Calculations on cubic HfAg₃F₈ [Pm3̄m] with r2SCAN yield a density of 6.75 g/cm³.

With r2SCAN, we obtain for cubic VTi₃O₄ [Pm3̄n] a density of 4.96 g/cm³, an energy above competing phases of 125 meV/atom, a cohesive energy of 6.32 eV/atom and a states at Fermi level of 0.50 per eV per atom.

Calculations on triclinic Zn₂SiGeP₃Sb [P1] with HSE06 yield a density of 4.312 g/cm³, a mean distance to the nearest neighbour of 2.338 Å, a lattice constant a of 5.583 Å, a lattice constant b of 5.632 Å, a lattice constant c of 6.711 Å and a mean distance from Si to its 4 nearest neighbours of 2.339 Å.

Calculations on rhombohedral BiAgTe₃ [R3̄m] with r²SCAN+D4 yield a density of 7.87 g/cm³, an energy above competing phases of 71 meV/atom and a states at Fermi level of 0.33 per eV per atom.

Calculations on amorphous Si oxynitride with 35% N with r²SCAN+rVV10 (remark: a learned potential made the glass) yield a density of 2.57 g/cm³.

Calculations on Ni₀.₆₈Y₀.₁₇Ta₀.₀₈La₀.₀₇ glass with r2SCAN (remark: a learned potential made the glass) yield a density of 8.362 g/cm³ and a formation energy of -0.205 eV/atom.

Calculations on amorphous Ti54Zr46 with r2SCAN (remark: a learned potential made the glass) yield a density of 5.604 g/cm³, a mean coordination of 12.08, a mean bond length of 3.039 Å and a formation energy of 0.136 eV/atom.

With r2SCAN, we obtain for LiSr2Al(CN2)4 [C2/c] (remark: elastically unstable) a density of 2.70 g/cm³.

With r2SCAN, we obtain for orthorhombic Rh₂CaB₂ [Fddd] a density of 6.19 g/cm³, an energy above competing phases of -39 meV/atom, a cohesive energy of 5.75 eV/atom and a states at Fermi level of 0.16 per eV per atom.

Calculations on K2TcO3F3 [P3m1] with r²SCAN+rVV10 yield a density of 3.64 g/cm³ and a cohesive energy of 4.55 eV/atom.

Calculations on tetragonal Mg₄Ba₉N [I4/m] with r2SCAN yield a density of 3.51 g/cm³.

Calculations on orthorhombic Ni₂Zr₃Lu₃ [Amm2] with r2SCAN yield a density of 8.73 g/cm³, a cohesive energy of 5.10 eV/atom and a states at Fermi level of 0.78 per eV per atom.